First-principles data

BaIn2I6 (R3, rhombohedral), wavelength: 400, thickness: 2000, diameter: 80, bias: 5, gap: HSE06, bands: semilocal | HSE06, with r2SCAN's spin-orbit correction | calculated band gap energy Eg of the photodiode material 2.96 eV
orthorhombic Ca2Si, wavelength: 850, thickness: 1500, diameter: 30, bias: 3, gap: G0W0, bands: hse06 | G0W0 from r2SCAN, without spin-orbit coupling | calculated band gap energy Eg of the photodiode material 0.86 eV